{"compound": "B2 YRh", "space_group": "Pm-3m, cubic", "method": "HSEsol", "conventional cell volume [Å³]": 38.50, "number of atoms in the cell": 2, "volume per atom [Å³]": 19.25}
{"compound": "Mg3S2Se", "space_group": "Immm, orthorhombic", "method": "MS-PBEl", "conventional cell volume [Å³]": 226.3, "number of formula units Z": 2}
{"compound": "NiZn2Al6", "space_group": "P-62m, hexagonal", "method": "r2SCAN", "conventional cell volume (Z = 1) [Å³]": 135.1, "volume per atom [Å³]": 15.01}
{"compound": "K2Ag2TiSe4", "space_group": "C222, orthorhombic", "method": "PBEsol", "conventional cell volume [Å³]": 479.7, "number of formula units Z": 2}
{"compound": "Cd2SnGeS6", "space_group": "R3", "method": "rev-vdW-DF2", "conventional cell volume (hexagonal axes) [Å³]": 642.3, "number of formula units Z": 3, "volume per atom [Å³]": 21.41}
{"compound": "Sr2Bi2O2Se3", "space_group": "C2/m, monoclinic", "method": "r2SCAN+rVV10", "conventional cell volume (Z = 2) [Å³]": 436.5}
{"compound": "Ti2TaAl5", "space_group": "Pmm2, orthorhombic", "method": "PET-OMAD-S (machine-learned potential)", "conventional cell volume [Å³]": 125.8, "number of atoms in the cell": 8}
{"compound": "PtAu5", "space_group": "C2/m, monoclinic", "method": "EAM (force field)", "conventional cell volume [Å³]": 213.1, "number of atoms in the cell": 12}
{"compound": "LaRu2As2", "space_group": "I4/mmm", "method": "PBE", "conventional cell volume [Å³]": 192.2, "number of formula units Z": 2}
{"compound": "rock-salt sodium fluoride", "method": "r2SCAN", "conventional cell volume (Z = 4) [Å³]": 97.96, "volume per atom [Å³]": 12.25}
{"compound": "Zn8Sc15SbO32", "space_group": "R-3m, rhombohedral", "method": "HSE06", "conventional cell volume (hexagonal axes) [Å³]": 2026, "number of formula units Z": 3}
{"compound": "CuGa3O5", "space_group": "P4/nmm, tetragonal", "method": "r2SCAN", "conventional cell volume [Å³]": 200.9, "number of formula units Z": 2}
{"compound": "Ru2TiSb", "space_group": "I4/mmm, tetragonal", "method": "r2SCAN", "conventional cell volume [Å³]": 123.7, "number of atoms in the cell": 8}
{"compound": "SrAu3Zn2", "space_group": "P6/mmm, hexagonal", "method": "r2SCAN", "conventional cell volume [Å³]": 120.4, "number of atoms in the cell": 6}
{"compound": "TiCr5Tl2", "space_group": "P-4m2, tetragonal", "method": "PBEsol", "conventional cell volume (8 atoms) [Å³]": 114.0}
{"compound": "Mg2Ge2As3P", "space_group": "C2, monoclinic", "method": "LDA", "conventional cell volume [Å³]": 373.1, "number of formula units Z": 2, "volume per atom [Å³]": 23.32}